Compound & Symmetry & System & Method & Remark & Result \\
\hline
Y2Ga & I4/mcm & - & DFT (r2SCAN) & - & resistivity times mean free path along worst axis 26.4 ×10⁻¹⁶ Ω m² \\
Sb$_3$AsO$_6$ & P2$_1$, monoclinic & - & hybrid DFT (HSE06) & - & calculated band gap 4.21 eV \\
HoCd$_3$ intermetallic & Cmcm, orthorhombic & - & DFT (r2SCAN) & - & electrons per atom (filled shells, Ho 5d) 2.8; band centre from the Fermi level (filled shells, Ho 5d) -1.69 eV; electrons per atom (filled shells, Cd 4d) 10; band centre from the Fermi level (filled shells, Cd 4d) -9.12 eV \\
amorphous 23.9La$_2$O$_3$·21Ta$_2$O$_5$·29TiO$_2$·26.1GeO$_2$ & - & - & r2SCAN+rVV10 & a learned potential made the glass; this method failed its lab check; its conductivities tend to be low & Allen-Feldman thermal conductivity at 300 K 0.705 W/(m K); thermal diffusivity at 300 K 0.313 mm²/s \\
Sc3Ru4Si & P4/mmm & neutral Ru-on-Si antisite, 32-atom cell & AM05 & - & density of states within about 0.4 eV of the Fermi level 0.843 states/eV per atom \\
Cs$_2$SeI$_6$ & Fm$\bar{3}$m, cubic & - & r2SCAN+SOC & - & valence split off energy 0.55 eV; valence spin splitting 0.00 meV; valence spin splitting coefficient α 0.00 eV Å; conduction spin splitting 0.00 meV; conduction spin splitting coefficient α 0.00 eV Å \\
KNaEuNbO$_5$(100) surface & P4/nmm, tetragonal & terminated by 2 O over KNaEuNbO, from the bulk band edges & DFT (r2SCAN) & - & surface ionization energy 4.03 eV \\
BaTm$_2$CuO$_5$ (barium thulium copper oxide) & Pnma, orthorhombic & - & r2SCAN+U & - & electrons per atom (filled shells, O 2p) 5.1; band centre from the valence band top (filled shells, O 2p) -2.01 eV \\
ZrPtSe4 & C2/m & sheet, 2 layers & HSEsol & - & surface electron affinity 4.62 eV \\
LaYCo$_2$Si$_2$ (lanthanum yttrium cobalt silicide) & P4mm, tetragonal & - & DFT (r2SCAN) & - & field gradient Vzz (La) -4.01 ×10²¹ V/m²; field gradient's asymmetry (La) 0.13; quadrupole coupling size (La) 20.0 MHz; highest NQR line (La) 4.28 MHz; field gradient Vzz (Y) 5.06 ×10²¹ V/m²; field gradient's asymmetry (Y) 0.18 \\
HgGa4As4S & R3m & electrons & HSE06+SOC & - & Seebeck coefficient at 300 K (doping 1e+18 per cm³) -164 μV/K; Seebeck coefficient at 300 K (doping 1e+19 per cm³) -50 μV/K \\
Y$_3$Mg$_3$IrCuAu & P$\bar{6}$, hexagonal & - & DFT (r2SCAN) & - & shear modulus 24.3 GPa; Young's modulus 65.8 GPa; Poisson ratio 0.35; density 6.80 g/cm³; hydrostatic bulk modulus 74.7 GPa; universal anisotropy index 0.62 \\